monoclinic Be2Se3Zn [Cc, #9], substitutional vanadium on the Zn site | r2SCAN with HSE06 band edges | number of unpaired electrons per defect of charge +1 2 | number of unpaired electrons per defect of charge 0 3 | number of unpaired electrons per defect of charge -1 4